{"compound": "Li4H16AsP3C4O12", "space_group": "P1", "method": "HSE06+D3", "energy of mixing from LiH4PCO3 and LiH4AsCO3 in the P21/c structure [meV/atom]": 0.490}